{"compound": "GaN channel with an amorphous Y0.5Zr0.5O1.5N0.17 dielectric", "method": "r2SCAN with hybrid band edges", "remark": "a learned potential made the glass", "valence band offset (hole barrier) [eV]": 0.664}
{"compound": "crystalline Tc3Pt/amorphous HfO2, interfacial oxygen 7 nm⁻²", "method": "r2SCAN with HSE06 band edges", "remark": "a learned potential made the glass; doubtful", "Schottky barrier Φp [eV]": 2.54}
{"compound": "Pm-3m YMg(100) on P4/nmm BiOI(001)", "method": "r2SCAN+rVV10 with HSE06 band edges", "remark": "this method failed a lab check: a barrier's change between two metals on one substrate", "Schottky barrier Φp [eV]": 1.67}
{"compound": "largely disordered TlW/amorphous ZrO2, interfacial oxygen 7 nm⁻²", "method": "r2SCAN with HSE06 band edges", "remark": "a learned potential made the glass; doubtful", "Schottky barrier Φp [eV]": 3.665}